r²SCAN+rVV10 gives BiSiTe3 [#148] (at a temperature of 600 K) a cutoff frequency for 50% of the phonon heat transport of 24 cm⁻¹ and a cutoff frequency for 90% of the phonon heat transport of 58 cm⁻¹.
DFT-r2SCAN predicts that GeSiS4 [#82] (at a temperature of 600 K) has a cutoff frequency for 50% of the phonon heat transport of 54 cm⁻¹ and a cutoff frequency for 90% of the phonon heat transport of 123 cm⁻¹.
DFT-r2SCAN gives HfZr2Pt4Sb4 [#121] (at a temperature of 300 K) a cutoff frequency for 50% of the phonon heat transport of 41 cm⁻¹ and a cutoff frequency for 90% of the phonon heat transport of 94 cm⁻¹.
DFT-r2SCAN predicts that tychite (Na6Mg2(CO3)4(SO4)) (at a temperature of 300 K) has a cutoff frequency for 50% of the phonon heat transport of 53 cm⁻¹ and a cutoff frequency for 90% of the phonon heat transport of 170 cm⁻¹.
DFT-r2SCAN predicts that Mg3(BO3)F3 [#176] (at a temperature of 300 K) has a cutoff frequency for 50% of the phonon heat transport of 127 cm⁻¹ and a cutoff frequency for 90% of the phonon heat transport of 301 cm⁻¹.
DFT-r2SCAN predicts that AlSbO4 [#109] (at a temperature of 300 K) has a cutoff frequency for 50% of the phonon heat transport of 97 cm⁻¹ and a cutoff frequency for 90% of the phonon heat transport of 226 cm⁻¹.
DFT-r2SCAN predicts that AgZn2WO6 [#1] (at a temperature of 300 K) has a cutoff frequency for 50% of the phonon heat transport of 48 cm⁻¹ and a cutoff frequency for 90% of the phonon heat transport of 175 cm⁻¹.
r²SCAN+U predicts that MgNiO2 [#141] (at a temperature of 300 K) has a cutoff frequency for 50% of the phonon heat transport of 77 cm⁻¹ and a cutoff frequency for 90% of the phonon heat transport of 209 cm⁻¹.
r²SCAN+rVV10 predicts that Ba3LaInSe6 [#167] (at a temperature of 600 K) has a cutoff frequency for 50% of the phonon heat transport of 35 cm⁻¹ and a cutoff frequency for 90% of the phonon heat transport of 107 cm⁻¹.